Calculated properties

1. SnIn3Ag4Ba2 (space group P-4m2, No. 115): r²SCAN mean Bader basin volume (Ba) 28.5 Å³, mean Bader basin volume (Ag) 26.0 Å³, mean Bader basin volume (In) 26.5 Å³, mean Bader basin volume (Sn) 29.4 Å³
2. YV2Ga4 (space group I4/mmm): r²SCAN mean Bader basin volume (Y) 15.1 Å³, mean Bader basin volume (V) 12.9 Å³, mean Bader basin volume (Ga) 18.8 Å³